compound	space group	method	formation enthalpy [eV atom⁻¹]
Tm2BaS4	Pnma, No. 62	r²SCAN+rVV10	-2.52